Computed values

LiAgZrF6 (space group P-31c)
functional: r²SCAN
principal EFG component V_zz at the Zr site: 4.67 ×10²¹ V/m²
EFG asymmetry parameter η at the Zr site: 0.00
unsigned quadrupole coupling constant (QCC) of Zr: 19.9 MHz
highest ν_NQR(Zr): 5.96 MHz
principal EFG component V_zz at the F site: 2.84 ×10²¹ V/m²
EFG asymmetry parameter η at the F site: 0.72

C12H23PSe (space group P-1)
functional: r²SCAN+rVV10
principal EFG component V_zz at the P site: 1.38 ×10²¹ V/m²
EFG asymmetry parameter η at the P site: 0.81
principal EFG component V_zz at the Se site: 49.2 ×10²¹ V/m²
EFG asymmetry parameter η at the Se site: 0.05

CaSc4Se5 (space group C2/m)
functional: r²SCAN
principal EFG component V_zz at the Ca site: 0.27 ×10²¹ V/m²
EFG asymmetry parameter η at the Ca site: 0.22
unsigned quadrupole coupling constant (QCC) of Ca: 0.270 MHz
highest ν_NQR(Ca): 0.058 MHz

C17H15ClO3S (space group P-1)
functional: r²SCAN+rVV10
principal EFG component V_zz at the S site: 1.59 ×10²¹ V/m²
EFG asymmetry parameter η at the S site: 0.34
unsigned quadrupole coupling constant (QCC) of S: 2.67 MHz
highest ν_NQR(S): 1.36 MHz
principal EFG component V_zz at the Cl site: 34.6 ×10²¹ V/m²
EFG asymmetry parameter η at the Cl site: 0.08

TiNb3Ir4 (space group P4/mmm)
functional: r²SCAN
principal EFG component V_zz at the Ti site: 0.67 ×10²¹ V/m²
EFG asymmetry parameter η at the Ti site: 0.00
unsigned quadrupole coupling constant (QCC) of Ti: 4.02 MHz
highest ν_NQR(Ti): 0.862 MHz

Rb3Na2US6 (space group C2/m)
functional: r²SCAN+rVV10
principal EFG component V_zz at the Na site: 0.41 ×10²¹ V/m²
EFG asymmetry parameter η at the Na site: 0.57
unsigned quadrupole coupling constant (QCC) of Na: 1.02 MHz
highest ν_NQR(Na): 0.537 MHz

CdAs2O6 (space group P-31m)
functional: r²SCAN
principal EFG component V_zz at the Cd site: -4.43 ×10²¹ V/m²
EFG asymmetry parameter η at the Cd site: 0.00
principal EFG component V_zz at the As site: 1.70 ×10²¹ V/m²
EFG asymmetry parameter η at the As site: 0.00
unsigned quadrupole coupling constant (QCC) of As: 12.8 MHz
highest ν_NQR(As): 6.40 MHz

Cs2MgCl4 (space group Pnma)
functional: r²SCAN+rVV10
principal EFG component V_zz at the Mg site: 0.29 ×10²¹ V/m²
EFG asymmetry parameter η at the Mg site: 0.72
unsigned quadrupole coupling constant (QCC) of Mg: 1.41 MHz
highest ν_NQR(Mg): 0.392 MHz

Sr6PdPt (space group Amm2)
functional: r²SCAN+rVV10
principal EFG component V_zz at the Pd site: 4.31 ×10²¹ V/m²
EFG asymmetry parameter η at the Pd site: 0.91
unsigned quadrupole coupling constant (QCC) of Pd: 68.7 MHz
highest ν_NQR(Pd): 18.4 MHz

BaAgF5 (space group C2/c)
functional: r²SCAN
principal EFG component V_zz at the Ag site: -29.5 ×10²¹ V/m²
EFG asymmetry parameter η at the Ag site: 0.04
principal EFG component V_zz at the Ba site: -9.22 ×10²¹ V/m²
EFG asymmetry parameter η at the Ba site: 0.59
unsigned quadrupole coupling constant (QCC) of Ba: 52.6 MHz
highest ν_NQR(Ba): 27.8 MHz

PdZnAl3 (space group Cmce)
functional: r²SCAN
principal EFG component V_zz at the Pd site: -1.93 ×10²¹ V/m²
EFG asymmetry parameter η at the Pd site: 0.87
unsigned quadrupole coupling constant (QCC) of Pd: 30.8 MHz
highest ν_NQR(Pd): 8.31 MHz
principal EFG component V_zz at the Zn site: 2.90 ×10²¹ V/m²
EFG asymmetry parameter η at the Zn site: 0.52

CuMgO2 (space group Cmmm)
functional: r²SCAN+U
principal EFG component V_zz at the Mg site: -1.47 ×10²¹ V/m²
EFG asymmetry parameter η at the Mg site: 0.34
unsigned quadrupole coupling constant (QCC) of Mg: 7.07 MHz
highest ν_NQR(Mg): 2.08 MHz

La2RuRhP2O2 (space group P-4m2)
functional: r²SCAN
principal EFG component V_zz at the P site: -3.20 ×10²¹ V/m²
EFG asymmetry parameter η at the P site: 0.62

Ba2LaInO5 (space group Cmc2_1)
functional: r²SCAN
principal EFG component V_zz at the La site: 19.1 ×10²¹ V/m²
EFG asymmetry parameter η at the La site: 0.49
unsigned quadrupole coupling constant (QCC) of La: 94.9 MHz
highest ν_NQR(La): 19.8 MHz
principal EFG component V_zz at the In site: 4.10 ×10²¹ V/m²
EFG asymmetry parameter η at the In site: 0.61

Ti3CoC (space group Cmcm)
functional: r²SCAN
principal EFG component V_zz at the Co site: -5.55 ×10²¹ V/m²
EFG asymmetry parameter η at the Co site: 0.61
unsigned quadrupole coupling constant (QCC) of Co: 56.4 MHz
highest ν_NQR(Co): 11.6 MHz
principal EFG component V_zz at the C site: 0.37 ×10²¹ V/m²
EFG asymmetry parameter η at the C site: 0.56

RbK2GdF6 (space group C2/m)
functional: r²SCAN
principal EFG component V_zz at the Rb site: -3.49 ×10²¹ V/m²
EFG asymmetry parameter η at the Rb site: 0.43
unsigned quadrupole coupling constant (QCC) of Rb: 11.3 MHz
highest ν_NQR(Rb): 5.80 MHz
principal EFG component V_zz at the K site: -1.71 ×10²¹ V/m²
EFG asymmetry parameter η at the K site: 0.89

Ba2V3HP6O22 (space group P-1)
functional: r²SCAN+U
principal EFG component V_zz at the Ba site: 8.75 ×10²¹ V/m²
EFG asymmetry parameter η at the Ba site: 0.30
unsigned quadrupole coupling constant (QCC) of Ba: 50.0 MHz
highest ν_NQR(Ba): 25.4 MHz
principal EFG component V_zz at the H site: -0.56 ×10²¹ V/m²
EFG asymmetry parameter η at the H site: 0.89

Ti2NbPt9 (space group P4/mmm)
functional: r²SCAN
principal EFG component V_zz at the Ti site: -0.34 ×10²¹ V/m²
EFG asymmetry parameter η at the Ti site: 0.00
unsigned quadrupole coupling constant (QCC) of Ti: 2.06 MHz
highest ν_NQR(Ti): 0.441 MHz
principal EFG component V_zz at the Nb site: 1.42 ×10²¹ V/m²
EFG asymmetry parameter η at the Nb site: 0.00

Ba3In2MoO9 (space group Immm)
functional: r²SCAN
principal EFG component V_zz at the Mo site: 1.23 ×10²¹ V/m²
EFG asymmetry parameter η at the Mo site: 0.67
unsigned quadrupole coupling constant (QCC) of Mo: 0.653 MHz
highest ν_NQR(Mo): 0.183 MHz

SrAg(SeO3)2 (space group C2/c)
functional: r²SCAN
principal EFG component V_zz at the Se site: -34.5 ×10²¹ V/m²
EFG asymmetry parameter η at the Se site: 0.13

Sr3In2Sn9 (space group Immm)
functional: r²SCAN
principal EFG component V_zz at the In site: 6.73 ×10²¹ V/m²
EFG asymmetry parameter η at the In site: 0.62
unsigned quadrupole coupling constant (QCC) of In: 126 MHz
highest ν_NQR(In): 20.3 MHz

BaRhSn2Ge (space group I4mm)
functional: r²SCAN
principal EFG component V_zz at the Ba site: 2.96 ×10²¹ V/m²
EFG asymmetry parameter η at the Ba site: 0.00
unsigned quadrupole coupling constant (QCC) of Ba: 16.9 MHz
highest ν_NQR(Ba): 8.45 MHz
principal EFG component V_zz at the Rh site: -0.68 ×10²¹ V/m²
EFG asymmetry parameter η at the Rh site: 0.00

Ru2In2Ga (space group P4/mbm)
functional: r²SCAN
principal EFG component V_zz at the Ru site: 3.49 ×10²¹ V/m²
EFG asymmetry parameter η at the Ru site: 0.31
unsigned quadrupole coupling constant (QCC) of Ru: 38.8 MHz
highest ν_NQR(Ru): 11.4 MHz
principal EFG component V_zz at the In site: -15.6 ×10²¹ V/m²
EFG asymmetry parameter η at the In site: 0.99

Ba2PuO3N (space group Immm)
functional: r²SCAN
principal EFG component V_zz at the Ba site: -10.2 ×10²¹ V/m²
EFG asymmetry parameter η at the Ba site: 0.53
unsigned quadrupole coupling constant (QCC) of Ba: 58.0 MHz
highest ν_NQR(Ba): 30.3 MHz
principal EFG component V_zz at the N site: 2.43 ×10²¹ V/m²
EFG asymmetry parameter η at the N site: 0.62

Y2Cu2Al (space group P4/mbm)
functional: r²SCAN
principal EFG component V_zz at the Al site: 1.63 ×10²¹ V/m²
EFG asymmetry parameter η at the Al site: 0.00
unsigned quadrupole coupling constant (QCC) of Al: 5.79 MHz
highest ν_NQR(Al): 1.74 MHz

Sc8Ta (space group I4/mmm)
functional: r²SCAN
principal EFG component V_zz at the Ta site: 2.39 ×10²¹ V/m²
EFG asymmetry parameter η at the Ta site: 0.00
unsigned quadrupole coupling constant (QCC) of Ta: 184 MHz
highest ν_NQR(Ta): 39.3 MHz

ZrRuSn (space group P4/nmm)
functional: r²SCAN
principal EFG component V_zz at the Zr site: -1.90 ×10²¹ V/m²
EFG asymmetry parameter η at the Zr site: 0.00
unsigned quadrupole coupling constant (QCC) of Zr: 8.07 MHz
highest ν_NQR(Zr): 2.42 MHz
principal EFG component V_zz at the Ru site: -4.76 ×10²¹ V/m²
EFG asymmetry parameter η at the Ru site: 0.00

C12H8F2N2 (space group P2_1/c)
functional: r²SCAN+rVV10
principal EFG component V_zz at the N site: -10.6 ×10²¹ V/m²
EFG asymmetry parameter η at the N site: 0.31
unsigned quadrupole coupling constant (QCC) of N: 5.24 MHz
highest ν_NQR(N): 4.34 MHz
principal EFG component V_zz at the F site: 26.9 ×10²¹ V/m²
EFG asymmetry parameter η at the F site: 0.20

CuPtF6 (space group Cc)
functional: r²SCAN+U
principal EFG component V_zz at the Cu site: 27.9 ×10²¹ V/m²
EFG asymmetry parameter η at the Cu site: 0.44
unsigned quadrupole coupling constant (QCC) of Cu: 149 MHz
highest ν_NQR(Cu): 76.6 MHz

YMgTiS4 (space group Imma)
functional: r²SCAN
principal EFG component V_zz at the Ti site: -6.07 ×10²¹ V/m²
EFG asymmetry parameter η at the Ti site: 0.61
unsigned quadrupole coupling constant (QCC) of Ti: 36.2 MHz
highest ν_NQR(Ti): 7.46 MHz

Ti3VGa2 (space group P-3m1)
functional: r²SCAN
principal EFG component V_zz at the V site: -0.58 ×10²¹ V/m²
EFG asymmetry parameter η at the V site: 0.00
unsigned quadrupole coupling constant (QCC) of V: 0.734 MHz
highest ν_NQR(V): 0.157 MHz
principal EFG component V_zz at the Ga site: 1.81 ×10²¹ V/m²
EFG asymmetry parameter η at the Ga site: 0.00

Rb2NaHgF6 (space group I4/mmm)
functional: r²SCAN
principal EFG component V_zz at the Rb site: 1.77 ×10²¹ V/m²
EFG asymmetry parameter η at the Rb site: 0.00
unsigned quadrupole coupling constant (QCC) of Rb: 5.71 MHz
highest ν_NQR(Rb): 2.86 MHz
principal EFG component V_zz at the Na site: -1.07 ×10²¹ V/m²
EFG asymmetry parameter η at the Na site: 0.00